compound  space group  theory  result
Pt-Ag-Zn compound PtAg4Zn5  P4/mmm  DFT (r2SCAN)  unit cell volume (Z = 1) 152.7 Å³; volume per atom 15.27 Å³
In3GaSe2S2  Pm  r²SCAN+D3(BJ)  unit cell volume 213.4 Å³; number of formula units Z 1
orthorhombic CrB  -  PBE+D3  unit cell volume 65.04 Å³; number of atoms in the cell 8
GeSe2  I-42d  DFT (r2SCAN)  unit cell volume (12 atoms) 338.3 Å³